First-principles data

Heusler MnCo2Si in Fm-3m, +1.2% biaxial strain in the (001) plane
functional: LDA
DOS within ~0.2 eV of E_F: 0.378 states/eV per atom
Fermi velocity averaged over the Fermi surface: 4.315 10⁵ m/s
DOS spin polarization near E_F: 55.54 %
largest on-site spin moment: 2.862 μ_B
energy difference ΔE with respect to the unstrained lattice: 3.282 meV/atom
average in-plane stress (σ_xx + σ_yy)/2 (tensile > 0): 4.090 GPa
experimental value: unstrained MnCo2Si (Heusler, Fm-3m): ordered moment = 3.57 μB (for Mn)

V6N in P-31m
functional: r2SCAN+rVV10
DOS within ~0.2 eV of E_F: 1.285 states/eV per atom

Hf3CO2 in Immm, +1% biaxial strain parallel to (001)
functional: SCAN
DOS within ~0.2 eV of E_F: 0.296 states/eV per atom

hexagonal tungsten mononitride in P-6m2
functional: WC
DOS within ~0.2 eV of E_F: 0.508 states/eV per atom
Fermi velocity averaged over the Fermi surface: 7.141 10⁵ m/s